First-principles data

HSE06 with spin–orbit coupling predicts that holes in GaTe [R3m] has a Seebeck coefficient at 300 K and a carrier concentration of 1e+18 cm⁻³ of 348 uV/K, a Seebeck coefficient at 300 K and a carrier concentration of 1e+19 cm⁻³ of 167 uV/K and a Seebeck coefficient at 300 K and a carrier concentration of 1e+20 cm⁻³ of 53 uV/K.
HSE06 with spin–orbit coupling gives mobile electrons in moganite (SiO2) a Seebeck coefficient at 300 K and a carrier concentration of 1e+18 cm⁻³ of -403 uV/K, a Seebeck coefficient at 300 K and a carrier concentration of 1e+19 cm⁻³ of -212 uV/K and a Seebeck coefficient at 300 K and a carrier concentration of 1e+20 cm⁻³ of -69 uV/K.
r2SCAN with spin–orbit coupling predicts that mobile electrons in rhombohedral Ba3Lu4O9 [R3, rhombohedral] has a Seebeck coefficient at 300 K and a carrier concentration of 1e+18 cm⁻³ of -421 uV/K, a Seebeck coefficient at 300 K and a carrier concentration of 1e+19 cm⁻³ of -232 uV/K, a Seebeck coefficient at 300 K and a carrier concentration of 1e+20 cm⁻³ of -106 uV/K and a Seebeck coefficient at 300 K and a carrier concentration of 1e+21 cm⁻³ of -90 uV/K.
r2SCAN with spin–orbit coupling gives holes in hexagonal CsPb(CO3)F [P-6m2, hexagonal] a Seebeck coefficient at 300 K and a carrier concentration of 1e+18 cm⁻³ of 542 uV/K, a Seebeck coefficient at 300 K and a carrier concentration of 1e+19 cm⁻³ of 345 uV/K, a Seebeck coefficient at 300 K and a carrier concentration of 1e+20 cm⁻³ of 165 uV/K and a Seebeck coefficient at 300 K and a carrier concentration of 1e+21 cm⁻³ of 47 uV/K.
HSE06 predicts that mobile electrons in rhombohedral CsNdTe2 [R-3m, rhombohedral] has a Seebeck coefficient at 300 K and a carrier concentration of 1e+18 cm⁻³ of -516 uV/K, a Seebeck coefficient at 300 K and a carrier concentration of 1e+19 cm⁻³ of -320 uV/K, a Seebeck coefficient at 300 K and a carrier concentration of 1e+20 cm⁻³ of -141 uV/K and a Seebeck coefficient at 300 K and a carrier concentration of 1e+21 cm⁻³ of -40 uV/K.
HSE06 with spin–orbit coupling gives mobile electrons in cubic Sr2NF [Fd-3m, cubic] a Seebeck coefficient at 300 K and a carrier concentration of 1e+18 cm⁻³ of -367 uV/K, a Seebeck coefficient at 300 K and a carrier concentration of 1e+19 cm⁻³ of -180 uV/K and a Seebeck coefficient at 300 K and a carrier concentration of 1e+20 cm⁻³ of -54 uV/K.
r2SCAN with spin–orbit coupling predicts that mobile electrons in tetragonal Cu2MgSiTe4 [I-42m, tetragonal] (remark: The undoped crystal's own electrons and holes change the coefficient by 10 μV/K or more up to 10¹⁸ per cm³ at 900 K, and the second set's often at heavier doping and lower temperature too. Those values hang on the gap, and on giving electrons and holes the same relaxation time. r2SCAN usually makes a gap too narrow. HSE06 gives these bands a gap of 1.37 eV) has a Seebeck coefficient at 300 K and a carrier concentration of 1e+18 cm⁻³ of -436 uV/K, a Seebeck coefficient at 300 K and a carrier concentration of 1e+19 cm⁻³ of -244 uV/K, a Seebeck coefficient at 300 K and a carrier concentration of 1e+20 cm⁻³ of -96 uV/K and a Seebeck coefficient at 300 K and a carrier concentration of 1e+21 cm⁻³ of -51 uV/K.
HSE06 with spin–orbit coupling gives holes in orthorhombic BaAl2O4 [Ama2, orthorhombic] a Seebeck coefficient at 300 K and a carrier concentration of 1e+18 cm⁻³ of 586 uV/K, a Seebeck coefficient at 300 K and a carrier concentration of 1e+19 cm⁻³ of 388 uV/K, a Seebeck coefficient at 300 K and a carrier concentration of 1e+20 cm⁻³ of 202 uV/K and a Seebeck coefficient at 300 K and a carrier concentration of 1e+21 cm⁻³ of 82 uV/K.
r2SCAN with spin–orbit coupling predicts that holes in orthorhombic SrMgSi [Pnma, orthorhombic] (remark: The undoped crystal's own electrons and holes change the coefficient by 10 μV/K or more up to 10¹⁸ per cm³ at 300 K, up to 10¹⁹ at 600 K and up to 10²⁰ at 900 K, and the second set's often at heavier doping and lower temperature too. Those values, of which some even have their sign reversed, hang on the gap, and on giving electrons and holes the same relaxation time. r2SCAN usually makes a gap too narrow. HSE06 gives these bands a gap of 0.35 eV) has a Seebeck coefficient at 300 K and a carrier concentration of 1e+18 cm⁻³ of 416 uV/K, a Seebeck coefficient at 300 K and a carrier concentration of 1e+19 cm⁻³ of 259 uV/K, a Seebeck coefficient at 300 K and a carrier concentration of 1e+20 cm⁻³ of 117 uV/K and a Seebeck coefficient at 300 K and a carrier concentration of 1e+21 cm⁻³ of 36 uV/K.
r2SCAN with spin–orbit coupling gives holes in monoclinic Mg6SeS5 [C2/m, monoclinic] a Seebeck coefficient at 300 K and a carrier concentration of 1e+18 cm⁻³ of 598 uV/K, a Seebeck coefficient at 300 K and a carrier concentration of 1e+19 cm⁻³ of 402 uV/K, a Seebeck coefficient at 300 K and a carrier concentration of 1e+20 cm⁻³ of 221 uV/K and a Seebeck coefficient at 300 K and a carrier concentration of 1e+21 cm⁻³ of 91 uV/K.
HSE06 with spin–orbit coupling predicts that holes in tetragonal Ca5Sb3F [I4/mcm, tetragonal] has a Seebeck coefficient at 300 K and a carrier concentration of 1e+18 cm⁻³ of 349 uV/K, a Seebeck coefficient at 300 K and a carrier concentration of 1e+19 cm⁻³ of 166 uV/K and a Seebeck coefficient at 300 K and a carrier concentration of 1e+20 cm⁻³ of 56 uV/K.
r2SCAN with spin–orbit coupling predicts that holes in alpha-BaTi(PO4)2 has a Seebeck coefficient at 300 K and a carrier concentration of 1e+18 cm⁻³ of 688 uV/K, a Seebeck coefficient at 300 K and a carrier concentration of 1e+19 cm⁻³ of 490 uV/K, a Seebeck coefficient at 300 K and a carrier concentration of 1e+20 cm⁻³ of 294 uV/K and a Seebeck coefficient at 300 K and a carrier concentration of 1e+21 cm⁻³ of 116 uV/K.
HSE06 with spin–orbit coupling predicts that mobile electrons in tetragonal Ba3In2O5Cl2 [I4/mmm, tetragonal] has a Seebeck coefficient at 300 K and a carrier concentration of 1e+18 cm⁻³ of -360 uV/K, a Seebeck coefficient at 300 K and a carrier concentration of 1e+19 cm⁻³ of -176 uV/K and a Seebeck coefficient at 300 K and a carrier concentration of 1e+20 cm⁻³ of -55 uV/K.
r2SCAN with spin–orbit coupling predicts that electrons in SrYAgSe3 [Cmcm] has a Seebeck coefficient at 300 K and a carrier concentration of 1e+18 cm⁻³ of -470 uV/K, a Seebeck coefficient at 300 K and a carrier concentration of 1e+19 cm⁻³ of -276 uV/K, a Seebeck coefficient at 300 K and a carrier concentration of 1e+20 cm⁻³ of -111 uV/K and a Seebeck coefficient at 300 K and a carrier concentration of 1e+21 cm⁻³ of -33 uV/K.
r2SCAN with spin–orbit coupling gives mobile electrons in orthorhombic GeSe2 [Ibam, orthorhombic] a Seebeck coefficient at 300 K and a carrier concentration of 1e+18 cm⁻³ of -400 uV/K, a Seebeck coefficient at 300 K and a carrier concentration of 1e+19 cm⁻³ of -210 uV/K and a Seebeck coefficient at 300 K and a carrier concentration of 1e+20 cm⁻³ of -67 uV/K.
HSE06 with spin–orbit coupling gives electrons in RbZn4P3 [P4/mmm] a Seebeck coefficient at 300 K and a carrier concentration of 1e+18 cm⁻³ of -414 uV/K, a Seebeck coefficient at 300 K and a carrier concentration of 1e+19 cm⁻³ of -218 uV/K and a Seebeck coefficient at 300 K and a carrier concentration of 1e+20 cm⁻³ of -49 uV/K.
HSE06 with spin–orbit coupling gives mobile electrons in orthorhombic YAuO3 [Pbcm, orthorhombic] a Seebeck coefficient at 300 K and a carrier concentration of 1e+18 cm⁻³ of -734 uV/K, a Seebeck coefficient at 300 K and a carrier concentration of 1e+19 cm⁻³ of -535 uV/K, a Seebeck coefficient at 300 K and a carrier concentration of 1e+20 cm⁻³ of -337 uV/K and a Seebeck coefficient at 300 K and a carrier concentration of 1e+21 cm⁻³ of -141 uV/K.
r2SCAN with spin–orbit coupling gives mobile electrons in monoclinic Hg3O2Cl2 [P21/c, monoclinic] (remark: The undoped crystal's own electrons and holes change the coefficient by 10 μV/K or more up to 10¹⁸ per cm³ at 600 K and up to 10¹⁹ at 900 K, and the second set's often at heavier doping and lower temperature too. Those values hang on the gap, and on giving electrons and holes the same relaxation time. r2SCAN usually makes a gap too narrow. HSE06 gives these bands a gap of 1.29 eV) a Seebeck coefficient at 300 K and a carrier concentration of 1e+18 cm⁻³ of -342 uV/K, a Seebeck coefficient at 300 K and a carrier concentration of 1e+19 cm⁻³ of -157 uV/K and a Seebeck coefficient at 300 K and a carrier concentration of 1e+20 cm⁻³ of -40 uV/K.
HSE06 with spin–orbit coupling predicts that electrons in ScInS2 [R-3m] has a Seebeck coefficient at 300 K and a carrier concentration of 1e+18 cm⁻³ of -546 uV/K, a Seebeck coefficient at 300 K and a carrier concentration of 1e+19 cm⁻³ of -349 uV/K, a Seebeck coefficient at 300 K and a carrier concentration of 1e+20 cm⁻³ of -164 uV/K and a Seebeck coefficient at 300 K and a carrier concentration of 1e+21 cm⁻³ of -47 uV/K.
HSE06 with spin–orbit coupling gives holes in rhombohedral ScBr3 [R-3, rhombohedral] a Seebeck coefficient at 300 K and a carrier concentration of 1e+18 cm⁻³ of 569 uV/K, a Seebeck coefficient at 300 K and a carrier concentration of 1e+19 cm⁻³ of 373 uV/K, a Seebeck coefficient at 300 K and a carrier concentration of 1e+20 cm⁻³ of 194 uV/K and a Seebeck coefficient at 300 K and a carrier concentration of 1e+21 cm⁻³ of 68 uV/K.
r2SCAN with spin–orbit coupling predicts that holes in NaSrP [P-62m] has a Seebeck coefficient at 300 K and a carrier concentration of 1e+18 cm⁻³ of 446 uV/K, a Seebeck coefficient at 300 K and a carrier concentration of 1e+19 cm⁻³ of 253 uV/K, a Seebeck coefficient at 300 K and a carrier concentration of 1e+20 cm⁻³ of 96 uV/K and a Seebeck coefficient at 300 K and a carrier concentration of 1e+21 cm⁻³ of 83 uV/K.
r2SCAN with spin–orbit coupling predicts that electrons in BiTeSe [C2/m] (remark: The undoped crystal's own electrons and holes change the coefficient by 10 μV/K or more up to 10¹⁹ per cm³ at 300 K, up to 10²⁰ at 600 K and up to 10²⁰ at 900 K, and the second set's often at heavier doping and lower temperature too. Those values, of which some even have their sign reversed, hang on the gap, and on giving electrons and holes the same relaxation time. r2SCAN usually makes a gap too narrow. HSE06 gives these bands a gap of 0.04 eV) has a Seebeck coefficient at 300 K and a carrier concentration of 1e+18 cm⁻³ of 21 uV/K, a Seebeck coefficient at 300 K and a carrier concentration of 1e+19 cm⁻³ of -175 uV/K, a Seebeck coefficient at 300 K and a carrier concentration of 1e+20 cm⁻³ of -117 uV/K and a Seebeck coefficient at 300 K and a carrier concentration of 1e+21 cm⁻³ of -20 uV/K.
r2SCAN with spin–orbit coupling gives holes in defect chalcopyrite HgGa2Te4 (remark: The undoped crystal's own electrons and holes change the coefficient by 10 μV/K or more up to 10¹⁸ per cm³ at 900 K, and the second set's often at heavier doping and lower temperature too. Those values hang on the gap, and on giving electrons and holes the same relaxation time. r2SCAN usually makes a gap too narrow. HSE06 gives these bands a gap of 1.25 eV) a Seebeck coefficient at 300 K and a carrier concentration of 1e+18 cm⁻³ of 338 uV/K, a Seebeck coefficient at 300 K and a carrier concentration of 1e+19 cm⁻³ of 178 uV/K, a Seebeck coefficient at 300 K and a carrier concentration of 1e+20 cm⁻³ of 102 uV/K and a Seebeck coefficient at 300 K and a carrier concentration of 1e+21 cm⁻³ of 38 uV/K.
r2SCAN with spin–orbit coupling gives electrons in Bi2Cu2O2TeSe [P4mm] (remark: The undoped crystal's own electrons and holes change the coefficient by 10 μV/K or more up to 10¹⁹ per cm³ at 300 K, up to 10²⁰ at 600 K and up to 10²⁰ at 900 K, and the second set's often at heavier doping and lower temperature too. Those values, of which some even have their sign reversed, hang on the gap, and on giving electrons and holes the same relaxation time. r2SCAN can close a real gap. HSE06 gives these bands a gap of 0.24 eV) a Seebeck coefficient at 300 K and a carrier concentration of 1e+18 cm⁻³ of 14 uV/K, a Seebeck coefficient at 300 K and a carrier concentration of 1e+19 cm⁻³ of -24 uV/K, a Seebeck coefficient at 300 K and a carrier concentration of 1e+20 cm⁻³ of -59 uV/K and a Seebeck coefficient at 300 K and a carrier concentration of 1e+21 cm⁻³ of -38 uV/K.